Calculated properties

LaLuO3 [P3m1]; PBE; volume of the unit cell 73.57 Å³; number of atoms in the cell 5
Sn4PtS8Se2 [No. 8]; r2SCAN+D3(BJ); volume of the unit cell 691.7 Å³; number of formula units Z 2
KFePdF6 [No. 62]; r2SCAN+U; volume of the unit cell (36 atoms) 544.3 Å³
Nb3S4 [No. 176]; r2SCAN; volume of the unit cell 272.9 Å³; number of atoms in the cell 14
Ti5Nb3B8C4 [No. 166]; r2SCAN; volume of the unit cell (hexagonal axes, 60 atoms) 568.8 Å³; volume per atom 9.480 Å³
Ca3LaAs3 [No. 161]; r2SCAN+rVV10; volume of the unit cell (hexagonal axes, Z = 6) 1097 Å³; volume per atom 26.13 Å³
ZrTa3Nb4N8 [No. 156]; PET-OMAD-S (machine-learned potential); volume of the unit cell 169.4 Å³; number of formula units Z 1; volume per atom 10.59 Å³
Ta4Ir [No. 87]; PBEsol; volume of the unit cell (10 atoms) 168.4 Å³
Zr4PtAl [No. 97]; r2SCAN; volume of the unit cell (12 atoms) 245.8 Å³
BaAu2SnTe4 [No. 23]; PET-OMat-S (machine-learned potential); volume of the unit cell 578.9 Å³; number of formula units Z 2; volume per atom 36.18 Å³
MgHgSe2 [No. 115]; PET-MAD-S 1.6 (machine-learned potential); volume of the unit cell 112.0 Å³; number of formula units Z 1
fcc iridium; SCAN; volume of the unit cell (4 atoms) 55.44 Å³; volume per atom 13.86 Å³
CeIr4B4 [No. 86]; r2SCAN; volume of the unit cell 233.5 Å³; number of formula units Z 2
Zr3Ge3Ta2C2 [No. 69]; AM05; volume of the unit cell 646.9 Å³; number of atoms in the cell 40
CsBC7 [Amm2]; PBE; volume of the unit cell (18 atoms) 268.1 Å³
SrTa2O6 [C2/m]; Hartree-Fock; volume of the unit cell (Z = 2) 271.4 Å³
In6Ga6P9SbAs2 [Pm]; PBEsol; volume of the unit cell 569.0 Å³; number of formula units Z 1
YMgRh2Ge2 [No. 164]; PBEsol; volume of the unit cell (6 atoms) 102.4 Å³
Y2BeO4 [Pnma]; HSE06; volume of the unit cell 362.9 Å³; number of formula units Z 4; volume per atom 12.96 Å³
Tl3Hf4Zr2N4 [No. 194]; r2SCAN; volume of the unit cell (26 atoms) 422.5 Å³; volume per atom 16.25 Å³
Na3PaNp2N6 [No. 12]; r2SCAN; volume of the unit cell (24 atoms) 365.8 Å³; volume per atom 15.24 Å³
HgBe3S3Se [No. 25]; PBEsol; volume of the unit cell 138.1 Å³; number of formula units Z 1; volume per atom 17.26 Å³
RbTlS [No. 11]; PBE; volume of the unit cell (Z = 2) 218.2 Å³
MgCdZn3Te5 [No. 44]; LDA; volume of the unit cell 600.2 Å³; number of formula units Z 2; volume per atom 30.01 Å³
Ag2InAlS2Se2 [No. 5]; HSE06; volume of the unit cell 395.2 Å³; number of atoms in the cell 16; volume per atom 24.70 Å³
CaCl2-type calcium bromide; TPSS; volume of the unit cell 205.7 Å³; number of formula units Z 2
Ba8GdZrTi5TaO24 [Cm]; r2SCAN; volume of the unit cell 1116 Å³; number of formula units Z 2; volume per atom 13.95 Å³
Ta6AlBi [No. 210]; r2SCAN; volume of the unit cell 1180 Å³; number of atoms in the cell 64
GdRh3B2 [P6/mmm]; PBE; volume of the unit cell 80.16 Å³; number of atoms in the cell 6
CsBr2F [No. 11]; r2SCAN+rVV10; volume of the unit cell (8 atoms) 277.6 Å³
Lu3PbB [No. 221]; r2SCAN; volume of the unit cell (5 atoms) 116.3 Å³
Sn2PbSi5 [No. 8]; PBE; volume of the unit cell 420.7 Å³; number of atoms in the cell 16